Calculated properties

We ran DFT (r2SCAN) on Al1 Rh5 Ti2 (Pbam) and found that its energy above the convex hull is 0.0 meV/atom, its cohesive energy Ec is 5.93 eV/atom, its density of states at the Fermi level is 0.54 per eV per atom, its bare Sommerfeld coefficient is 10.16 mJ/(mol K²) and its volumetric mass density is 9.49 g/cc. When C2 Cr5 (C2/c) is calculated with DFT (r2SCAN), the energy above the convex hull is 90 meV/atom, the cohesive energy Ec is 4.58 eV/atom, the density of states at the Fermi level is 0.64 per eV per atom, the bare Sommerfeld coefficient is 10.50 mJ/(mol K²) and the volumetric mass density is 6.96 g/cc. When Al1 Ge3 Hf2 (Amm2) is calculated with DFT (r2SCAN), the energy above the convex hull is 0.0 meV/atom, the cohesive energy Ec is 5.17 eV/atom, the density of states at the Fermi level is 0.23 per eV per atom, the bare Sommerfeld coefficient is 3.24 mJ/(mol K²), the volumetric mass density is 9.44 g/cc and the SOC-corrected formation energy is -0.515 eV/atom. We ran DFT (r2SCAN) on LaAuGa (C2/m) and found that its energy above the convex hull is 44 meV/atom, its cohesive energy Ec is 4.26 eV/atom, its density of states at the Fermi level is 0.54 per eV per atom, its bare Sommerfeld coefficient is 3.84 mJ/(mol K²), its volumetric mass density is 9.54 g/cc and its SOC-corrected formation energy is -0.881 eV/atom. When Ba1 Ca3 Zn1 (P2₁/m) is calculated with DFT (r2SCAN), the energy above the convex hull is 43 meV/atom, the cohesive energy Ec is 2.01 eV/atom, the density of states at the Fermi level is 0.92 per eV per atom, the bare Sommerfeld coefficient is 10.80 mJ/(mol K²) and the volumetric mass density is 2.53 g/cc. When La6 P5 Se1 (C2/m) is calculated with r2SCAN+rVV10, the energy above the convex hull is 0.0 meV/atom, the cohesive energy Ec is 5.76 eV/atom, the density of states at the Fermi level is 0.20 per eV per atom, the bare Sommerfeld coefficient is 5.8 mJ/(mol K²) and the volumetric mass density is 5.33 g/cc. We ran DFT (r2SCAN) on Cu3 S4 Ti1 (I-42m) and found that its energy above the convex hull is 30 meV/atom, its cohesive energy Ec is 4.26 eV/atom, its density of states at the Fermi level is 0.75 per eV per atom, its bare Sommerfeld coefficient is 14.16 mJ/(mol K²) and its volumetric mass density is 4.14 g/cc. We ran DFT (r2SCAN) on YAg6Al4 (P-6m2) and found that its energy above the convex hull is 69 meV/atom, its cohesive energy Ec is 3.41 eV/atom, its density of states at the Fermi level is 0.34 per eV per atom, its bare Sommerfeld coefficient is 8.8 mJ/(mol K²) and its volumetric mass density is 7.03 g/cc. We ran DFT (r2SCAN) on Ga1 Ni16 Sr2 (R3m) and found that its energy above the convex hull is 58 meV/atom, its cohesive energy Ec is 4.28 eV/atom, its density of states at the Fermi level is 1.01 per eV per atom, its bare Sommerfeld coefficient is 45.2 mJ/(mol K²) and its volumetric mass density is 7.99 g/cc. When Al1 Ni4 U1 (F-43m) is calculated with DFT (r2SCAN), the energy above the convex hull is 57 meV/atom, the cohesive energy Ec is 4.95 eV/atom, the density of states at the Fermi level is 0.53 per eV per atom, the bare Sommerfeld coefficient is 7.50 mJ/(mol K²), the volumetric mass density is 10.34 g/cc and the SOC-corrected formation energy is -0.365 eV/atom. We ran r2SCAN+U on Bi1 Fe6 O26 P6 (Pm) and found that its energy above the convex hull is 51 meV/atom, its density of states at the Fermi level is 0.17 per eV per atom, its bare Sommerfeld coefficient is 15.2 mJ/(mol K²), its volumetric mass density is 3.94 g/cc and its SOC-corrected formation energy is -2.070 eV/atom. When In3 Ti6 Zn1 (P2₁/m) is calculated with DFT (r2SCAN), the energy above the convex hull is 41 meV/atom, the cohesive energy Ec is 3.89 eV/atom, the density of states at the Fermi level is 0.43 per eV per atom, the bare Sommerfeld coefficient is 10.1 mJ/(mol K²) and the volumetric mass density is 6.35 g/cc. We ran r2SCAN+rVV10 on Hg4Te2SeS (I-42m) and found that its energy above the convex hull is 37 meV/atom, its cohesive energy Ec is 1.89 eV/atom, its density of states at the Fermi level is 0.007 per eV per atom, its bare Sommerfeld coefficient is 0.136 mJ/(mol K²), its volumetric mass density is 7.85 g/cc and its SOC-corrected formation energy is -0.182 eV/atom. We ran DFT (r2SCAN) on Ga1 In2 La2 (C2/m) and found that its energy above the convex hull is 55 meV/atom, its cohesive energy Ec is 3.76 eV/atom, its density of states at the Fermi level is 0.61 per eV per atom, its bare Sommerfeld coefficient is 7.20 mJ/(mol K²) and its volumetric mass density is 6.56 g/cc. We ran DFT (r2SCAN) on Mg2NiAu4 (I4/mmm) and found that its energy above the convex hull is 72 meV/atom, its cohesive energy Ec is 3.45 eV/atom, its density of states at the Fermi level is 0.32 per eV per atom, its bare Sommerfeld coefficient is 5.32 mJ/(mol K²), its volumetric mass density is 12.26 g/cc and its SOC-corrected formation energy is -0.352 eV/atom. We ran DFT (r2SCAN) on Ga1 Rh2 Th1 (P6₃/mmc) and found that its energy above the convex hull is 10 meV/atom, its cohesive energy Ec is 5.84 eV/atom, its density of states at the Fermi level is 0.53 per eV per atom, its bare Sommerfeld coefficient is 4.96 mJ/(mol K²), its volumetric mass density is 11.2 g/cc and its SOC-corrected formation energy is -0.939 eV/atom.